Simulation summary

At the DFT-r2SCAN level, Ni12AlGe3 (P4/mmm) shows a μ_0M_s of 0.11 T and a degree of spin polarisation at the Fermi energy of -70 %.
At the DFT-r2SCAN level, La2EuPt3Pb3 (#38) shows an electronic DOS at the Fermi energy of 0.50 per eV per atom.
According to r²SCAN+rVV10 shifted to the HSE06 gap, SrAs2Se4 (#1) has a long-wavelength index of refraction of 2.89, an ion-clamped dielectric constant of 8.36, a refractive index at a wavelength of 589 nm of 3.51, a long-wavelength birefringence of 0.509, a birefringence (λ = 589 nm) of 0.867 and an E_onset (direct absorption, α = 1/μm) of 1.70 eV.
At the DFT-HSE06 level, C26H30N8NiS4 (#2) shows a theoretical bandgap of 2.36 eV.
According to DFT-r2SCAN, TiVCP (#164) has a real dielectric function ε1(633 nm) of 1.4 and an imaginary part of the dielectric function at 633 nm of 20.
At the optB86b-vdW level, ScHf2B2N2 (#166) shows a volume per atom of 10.8 A^3/atom.
According to r²SCAN with HSE06 band edges, C at the N position (C_{N}) in Ga7BN8 (#8) (at (0.08, 0.28, 0.53) on the 4b Wyckoff position) has a zero-phonon line for electron capture in charge state 0 of 2.20 eV, a relaxation energy for electron capture in charge state 0 of 0.55 eV, a mean phonon energy of the q → q − 1 electron-capture transition with q = 0 of 69 meV, a lower bound on the electron–phonon coupling strength (Huang–Rhys S) for electron capture at defect charge 0 of 8.0, a classical NMP barrier (e⁻ capture, initial charge state 0) of 1.22 eV and a PL peak position for radiative electron capture by the 0 charge state of 1.64 eV.
At the r²SCAN+rVV10 level, Sn(SO4)2·2H2O (P21/c) shows a K0 of 32 GPa.
At the DFT-r2SCAN level, BaLa2SnO6 (#146) (-1.5% [0001] uniaxial strain) shows an ε(0) of 18.1.
At the DFT-r2SCAN level, LaIrAl4 (#51) shows a La 5d contribution to N(EF) in states per eV per La atom of 0.40, a La 4f contribution to N(EF) in states per eV per La atom of 0.049, an Ir 5d contribution to N(EF) in states per eV per Ir atom of 0.084 and an Al 3p contribution to N(EF) in states per eV per Al atom of 0.078.
According to r²SCAN+U, SrMgCoF6 (#163) has a 298 K rms displacement ⟨u_c²⟩^(1/2) of strontium atoms of 0.082 Å, an rms displacement of Sr perpendicular to c at 298 K of 0.101 Å, a 298 K rms displacement ⟨u_c²⟩^(1/2) of magnesium atoms of 0.105 Å, an rms displacement of Mg perpendicular to c at 298 K of 0.088 Å, a 298 K rms displacement ⟨u_c²⟩^(1/2) of cobalt atoms of 0.109 Å and an rms displacement of Co perpendicular to c at 298 K of 0.085 Å.
At the DFT-r2SCAN level, Nd2O2Se (P-3m1) (at 300 K) shows a lattice thermal conductivity along the a axis within a single 100 nm grain of 9.2 W/m·K, an intragrain lattice thermal conductivity along b for a grain size of 100 nm of 9.2 W/m·K and a c-axis lattice thermal conductivity of a single 100 nm grain of 5.8 W/m·K.
According to DFT-r2SCAN, BiZr2O2 (#139) has a reflectance at 450 nm of 39 %, a reflectance at 550 nm of 38 %, a reflectance at 633 nm of 34 % and a reflectance at 650 nm of 35 %.
At the HSE06, of the electrons alone, at long wavelengths level, wolframite-type ScTaO4 (P2/c) shows a n_max − n_min of 0.089 and an index of refraction (n) of 2.078.
At the r²SCAN+rVV10 level, PrPdSb2 (#129) shows an Im ε_inter at ħω = 3 eV of 12 and an Im ε_inter at ħω = 5 eV of 7.8.
According to DFT-r2SCAN, Rb7NaZn2O6 (#2) has an elastic tensor component C44 of 12.8 GPa, an elastic tensor component C55 of 17.8 GPa, an elastic tensor component C66 of 9.4 GPa, an elastic tensor component C14 of 3.7 GPa, an elastic tensor component C15 of 4.7 GPa and an elastic tensor component C16 of 1.1 GPa.